crystal; symmetry; case; theory; remark; result
SnSeTe; P2_1/m; -; HSE06; -; calculated band gap 0.00 eV
ordered Ba0.5Sr0.5Cu2O2; I-4m2; -; PBEsol; -; "density 5.913 g/cm³; mean distance to the nearest neighbour 1.965 Å; lattice constant a 5.561 Å; mean distance from Ba to its 6 nearest neighbours 2.716 Å; mean distance from Sr to its 6 nearest neighbours 2.666 Å"
amorphous Si30Te50S20; -; -; r2SCAN+rVV10; a learned potential made the glass; "mean Born charge (S) -1.59 e; mean Born charge (Si) 2.07 e; mean Born charge (Te) -0.61 e"
YScSe3; R3; -; r2SCAN+rVV10; -; "highest phonon frequency 299 cm-1; highest longitudinal phonon frequency at gamma 296 cm-1; mean phonon frequency 151 cm-1; Debye temperature of the mean phonon frequency 290 K; widest phonon gap 0 cm-1; zero point energy 28.1 meV/atom"
In2CaF8; C2/m; Sn_In; HSE06; -; "transition level above valence band (+1/-1) 5.43 eV; transition level below conduction band (+1/-1) 1.47 eV"
ordered Co2Sn1.5Ge1.5Te3; R-3; -; r²SCAN; -; "shear modulus 59 GPa; Young's modulus 143 GPa"
SnMn3Nb2; R-3m; -; r²SCAN; -; energy of formation 0.04 eV/atom
Rh3NiSc2; R-3m; -; r²SCAN; -; "quadrupole coupling size (Ni) 3.60 MHz; highest NQR line (Ni) 1.80 MHz; field gradient Vzz (Rh) -6.46 ×10²¹ V/m²; field gradient's asymmetry (Rh) 0.61"
disilicon dinitride oxide; -; migration of the Fe interstitial, orthorhombic, 2+ charge state, unpaired electrons: 4; RPA+ on r2SCAN's orbitals; this method missed its lab check; migration barrier (along [0 0 1]) 0.74 eV
CaNa2AsF; P4/mmm; -; r2SCAN shifted to the HSE06 gap; -; "refractive index at 589 nm (across c) 3.37; refractive index at 589 nm (along c) 2.55"
Ba3Mg2In4; C2/m; -; r²SCAN; -; volume 34.8 Å³/atom
Al2CS; I-42d; -; r²SCAN; signs depend on the cell's orientation; "Pockels coefficient (r63) 0.74 pm/V; Pockels coefficient (r41) 0.73 pm/V"
UAc2LiSe6; R3; -; r2SCAN+rVV10; -; "electron density of states mass 8.5 m_e; effective density of conduction states at 300 K 6.2e+20 per cm³; distance to the next conduction band of its spin 0.03 eV; hole density of states mass 25 m_e; effective density of valence states at 300 K 3e+21 per cm³; distance to the next valence band of its spin 0.24 eV"
Ce4CS3; P2/c; -; r²SCAN; -; "field gradient Vzz (C) -0.09 ×10²¹ V/m²; field gradient's asymmetry (C) 0.52"
Na4FeO4; P-1; -; r²SCAN; -; hole mass (at 35° from the normal to the bc plane) 1.5 m_e
Nb3LiNa2O6; Cm; -; MACE-MPA-0 (machine-learned potential); -; "transverse speed of sound in a polycrystal 3.450 km/s; elastic Debye temperature 512.7 K"